MnFeSe2 (P-4m2); rev-vdW-DF2 (remark: other calculations of this phase find no net moment); net moment per formula unit: 2.97 μB